DFT results

| Formula | Symmetry | Method | Result |
|---|---|---|---|
| Sr2SmPaO6 | P21/c | DFT-r2SCAN | NN Pa–O separation 2.17 Å; NN Sm–O separation 2.33 Å; NN Sr–O separation 2.50 Å |
| monoclinic Ba3Pa2PuN6 | C2/m | DFT-r2SCAN | NN Pa–N separation 2.26 Å; NN Pu–N separation 2.46 Å; NN Ba–N separation 2.89 Å |
| orthorhombic ZrFe2BC | Cmcm | DFT-r2SCAN | NN Fe–C separation 1.84 Å; NN Fe–B separation 2.14 Å; NN Zr–C separation 2.37 Å |
| rhombohedral Tl3CeSb3Se8 | R-3m | r²SCAN+rVV10 | NN Ce–Se separation 2.87 Å; NN Sb–Se separation 2.87 Å; NN Tl–Se separation 3.22 Å |
| triclinic C20H24BrNO3 | P1 | r²SCAN+rVV10 | NN C–H separation 1.08 Å; NN C–O separation 1.21 Å; NN C–N separation 1.31 Å; shortest C–C bond length 1.34 Å; NN C–Br separation 1.90 Å |
| tetragonal BaRuGe | P4/nmm | r²SCAN+rVV10 | NN Ru–Ge separation 2.49 Å; NN Ba–Ru separation 3.26 Å |
| tetragonal Rh2GaSn | P4/mmm | DFT-r2SCAN | NN Rh–Ga separation 2.62 Å; NN Rh–Sn separation 2.82 Å |
| SrAgTe2S4 | I-42m | DFT-r2SCAN | NN Ag–S separation 2.57 Å; NN Te–S separation 2.63 Å; NN Sr–S separation 3.13 Å |
| monoclinic AgPuO(PO4) | C2/c | DFT-r2SCAN | NN P–O separation 1.54 Å; NN Pu–O separation 2.13 Å; NN Ag–O separation 2.18 Å |
| orthorhombic Na3Eu(CO3)3 | Ama2 | DFT-r2SCAN | NN C–O separation 1.27 Å; NN Na–O separation 2.27 Å; NN Eu–O separation 2.41 Å |
| TiVRh2 | Amm2 | DFT-r2SCAN | NN Ti–V separation 2.56 Å; NN Ti–Rh separation 2.63 Å |
| trigonal NaTlAu2Te2 | P-3m1 | r²SCAN+rVV10 | NN Au–Te separation 2.70 Å; NN Na–Au separation 3.34 Å; NN Tl–Te separation 3.55 Å |
| Au3NbSe4 | P-43m | r²SCAN+rVV10 | NN Nb–Se separation 2.52 Å; NN Au–Se separation 2.57 Å |
| tetragonal Pr2NiO4 | I4/mmm | r²SCAN+U | NN Ni–O separation 1.92 Å; NN Pr–O separation 2.34 Å |
| cubic NaInGe | F-43m | DFT-r2SCAN | NN In–Ge separation 2.86 Å; NN Na–Ge separation 2.86 Å |
| trigonal Sr6Rh2Pd | P-31m | DFT-r2SCAN | NN Sr–Rh separation 2.95 Å; NN Sr–Pd separation 3.11 Å |
| monoclinic Y2GaSn2 | C2/m | DFT-r2SCAN | NN Ga–Sn separation 2.68 Å; NN Y–Ga separation 2.92 Å |
| Ta3Fe5B2 | P4/mbm | DFT-r2SCAN | NN Fe–B separation 2.09 Å; NN Ta–Fe separation 2.52 Å; NN Ta–B separation 2.53 Å |
| tetragonal Ti4Rh3Ir | P4/mmm | DFT-r2SCAN | NN Ti–Rh separation 2.68 Å; NN Ti–Ir separation 2.70 Å |
| tetragonal Y5Mg4Ru4 | I4/m | DFT-r2SCAN | NN Mg–Ru separation 2.73 Å; NN Y–Ru separation 2.82 Å |
| rhombohedral BaMgPd2 | R-3m | DFT-r2SCAN | NN Mg–Pd separation 2.69 Å; NN Ba–Pd separation 3.25 Å |
| rhombohedral AuSn2Se | R-3m | r²SCAN+rVV10 | NN Au–Sn separation 2.83 Å; NN Sn–Se separation 2.95 Å |
| Ca2Zr3O8 | C2/m | DFT-r2SCAN | NN Zr–O separation 2.04 Å; NN Ca–O separation 2.35 Å |
| orthorhombic VFeB | Cmcm | DFT-r2SCAN | shortest B–B bond length 1.75 Å; NN V–B separation 2.22 Å; NN Fe–B separation 2.23 Å |